DFT results

Lu₃Pd₅ in Cmcm | DFT (r2SCAN) | ρλ product along the least favorable axis: 30.5 ×10⁻¹⁶ Ω m²
FeCo₂Pt₆ in Fmmm | DFT (r2SCAN) | ρλ product along the least favorable axis: 14.8 ×10⁻¹⁶ Ω m² | spin polarization of the current: 43 %